Calculated properties

1. copper aluminium ditelluride (R3̄m, rhombohedral): DFT-PBE cell volume (hexagonal axes, Z = 3) 273.0 Å³, volume per atom 22.75 Å³
2. Ti3Rh2Cu (P-3m1): DFT-r2SCAN cell volume 87.97 Å³, number of formula units Z 1
3. Lu₃BiSe₂ (P3̄m1, trigonal): DFT-r2SCAN cell volume (6 atoms) 146.8 Å³
4. Li₂ZnSnSeTe₃ (Cm, monoclinic): DFT-r2SCAN cell volume 470.1 Å³, number of formula units Z 2, volume per atom 29.38 Å³
5. Ca₂ZnNSb (P4/mmm, tetragonal): HSE12 cell volume 100.3 Å³, number of formula units Z 1
6. Fe3CoNi3 (R3m): MEAM (force field) cell volume (hexagonal axes, 21 atoms) 238.9 Å³, volume per atom 11.38 Å³
7. AlB5N3P3 (C2): PET-OMat-S+D3(BJ) (machine-learned potential) cell volume 350.9 Å³, number of atoms in the cell 24
8. Ti6PtGe (Pm-3): DFT-PBEsol cell volume 123.6 Å³, number of formula units Z 1
9. Au2VSb (P-1): r2SCAN+rVV10 cell volume 460.1 Å³, number of formula units Z 6
10. Ba2CrNbS6 (Fm-3m): HISS (remark: not the ground state) cell volume (40 atoms) 886.3 Å³, volume per atom 22.16 Å³
11. LiAgAl2S4 (I-4): r2SCAN+D3(BJ) cell volume 322.4 Å³, number of atoms in the cell 16
12. pyrite-type SiAs2 (Pa-3): r2SCAN+rVV10 cell volume (12 atoms) 220.0 Å³
13. AlB3N2As2 (Pmm2): rVV10 cell volume (8 atoms) 112.6 Å³, volume per atom 14.07 Å³
14. ullmannite-type IrBiSe: DFT-r2SCAN cell volume (Z = 4) 255.4 Å³
15. ordered Ba₀.₅Sr₀.₅TiO₃ (R3m, rhombohedral): rSCAN cell volume (hexagonal axes) 372.3 Å³, number of atoms in the cell 30
16. BiSbSe₂Te (R3̄m, rhombohedral): r2SCAN+D3(BJ) cell volume (hexagonal axes, Z = 6) 893.2 Å³, volume per atom 29.77 Å³
17. Y5Ir2Ga (I4/mcm): DFT-r2SCAN cell volume (32 atoms) 785.6 Å³, volume per atom 24.55 Å³
18. Mo₂Mn₄Zn₃Ga₂Al₂B₂ (Cmmm, orthorhombic): DFT-r2SCAN cell volume (30 atoms) 396.3 Å³
19. ordered W₀.₅Mo₀.₅Ge₀.₅Si₁.₅ (P4mm, tetragonal): DFT-PBEsol cell volume (6 atoms) 82.32 Å³
20. CdI2-type platinum(IV) selenide: rev-vdW-DF2 cell volume (Z = 1) 62.76 Å³
21. Si3GeO8 (Pmmm): SevenNet-0 (machine-learned potential) cell volume 101.4 Å³, number of formula units Z 1, volume per atom 8.451 Å³
22. Ba₅Sb₄Te₃ (C2/m, monoclinic): r2SCAN+rVV10 cell volume (Z = 2) 985.0 Å³
23. Mg₄Pd₆SnPb (C2/m, monoclinic): PET-OMAD-S (machine-learned potential) cell volume 395.2 Å³, number of atoms in the cell 24, volume per atom 16.47 Å³
24. AuAlTe₂ (I4̄2d, tetragonal): AM05 cell volume 475.1 Å³, number of atoms in the cell 16
25. Sr4TiCoO8 (Cmmm): DFT-PBEsol cell volume (Z = 2) 358.3 Å³, volume per atom 12.80 Å³
26. WPtGa4 (F222): DFT-r2SCAN cell volume 361.7 Å³, number of atoms in the cell 24, volume per atom 15.07 Å³
27. TaW (Cmmm, orthorhombic): DFT-PBE cell volume 68.21 Å³, number of atoms in the cell 4
28. AgZnAuSiTe₄ (I4̄, tetragonal): DFT-HSE06 cell volume 475.2 Å³, number of atoms in the cell 16, volume per atom 29.70 Å³
29. Y₂RhIr₄B₄ (Fmmm, orthorhombic): DFT-r2SCAN cell volume (Z = 4) 602.8 Å³
30. CsVBr3 (P63/mmc): r2SCAN+U+rVV10 cell volume (Z = 2) 310.0 Å³
31. Co₃IrGeSi₃ (R3, rhombohedral): PET-OMat-S (machine-learned potential) cell volume (hexagonal axes, 24 atoms) 288.1 Å³
32. Ba2Pd4AgGa3 (P-4m2): DFT-r2SCAN cell volume (Z = 1) 215.6 Å³